At the r2SCAN+rVV10 level, SrPb3S4 in Cmmm shows an enthalpy of formation of -1.1 eV/atom.
At the DFT (r2SCAN) level, Ba12Sr6Mg in R-3 shows a bulk elastic modulus of 9 GPa.
At the r2SCAN+rVV10 level, Rb3Mg2NpSe6 in C2/m shows an electron effective mass me* along the a direction of 1.7 m_e and an effective electron mass in the b direction of 6.0 m_e.
At the DFT (r2SCAN) level, Sr2YTaO6 (strontium yttrium tantalate) in C2/m shows a bulk elastic modulus of 150 GPa.
According to DFT (r2SCAN), NaLi3Ge2 in Pnma (remark: metallic, and in good metals electrons carry most of the heat) has a K/μ of 1.24, a longitudinal sound velocity vL of 4.72 km s⁻¹, a transverse speed of sound of 2.94 km s⁻¹, a Debye sound velocity vD of 3.24 km s⁻¹, a θD of 368 K and a minimal lattice thermal conductivity (k_min) of 0.86 W/m-K.
According to DFT (r2SCAN), Zr4CrBi2 in I4/mcm has a mean Bader effective charge QB of Zr of 1.09 e, a mean Bader effective charge QB of Cr of -1.66 e and a mean Bader effective charge QB of Bi of -1.34 e.
According to DFT (r2SCAN), Ti5CoRh4 in P4/mmm has a bulk elastic modulus of 185 GPa.
At the r2SCAN with spin–orbit coupling level, Mg2Sc3VS8 in R-3m shows a MAE of 0.0051 meV per magnetic atom.
According to r2SCAN+rVV10, amorphous Ta0.38Al0.31Hf0.31O2.04 (remark: a learned potential made the glass) has a harmonic heat capacity at 100 K of 0.133 J/g·K, a harmonic heat capacity at 150 K of 0.200 J/g·K, a harmonic heat capacity at 200 K of 0.254 J/g·K, a harmonic heat capacity at 250 K of 0.296 J/g·K, a harmonic heat capacity at 300 K of 0.329 J/g·K and a harmonic heat capacity at 400 K of 0.372 J/g·K.
At the hybrid DFT (HSE06) level, CuAl2O4 (copper aluminate) in I4_1/amd shows a calculated direct band gap of 3.17 eV.
According to DFT (r2SCAN), LiSr7Ir16O48 in Cm has an enthalpy of formation of -1.3 eV/atom.
According to AM05, Mg2Hg3S4Se in I-4m2 has an atomic volume of 25 Å3/atom.
According to SCAN, Sc2O3 in P63mc (at 12 GPa) has a calculated minimum direct band gap of 2.370 eV. As measured, Sc2O3 (Ia-3) at ambient pressure has a band gap of 5.7 eV.
According to DFT (r2SCAN), a (001)-oriented CaIrSi3 surface in I4mm (Ca termination above Si and, on the other side, Ir termination above 2 Si) has a mean surface excess energy per unit area of 1.57 J m⁻² and a mean direction-averaged surface stress (tensile positive) of 1.1 N/m.
At the SG4 level, ordered SrSe0.5Te0.5 in R-3m shows an atomic volume of 33 Å3/atom.
At the DFT (r2SCAN) level, K4PbO4 in P-1 (temp. 300 K) shows a κL ∥ a (within one 100 nm grain) of 1.1 W/m-K, a lattice contribution to the thermal conductivity along b within one grain of size 100 nm of 0.99 W/m-K and a lattice thermal conductivity κL of an individual 100 nm crystallite along the c axis of 0.92 W/m-K.